Simulation summary

According to DFT (r2SCAN), Bi4O11V2 (space group P21/c) has an elastic modulus c11 of 120 GPa, an elastic modulus c12 of 19.8 GPa, an elastic modulus c13 of 26.7 GPa, an elastic modulus c22 of 113 GPa, an elastic modulus c23 of 9.1 GPa and an elastic modulus c33 of 107 GPa.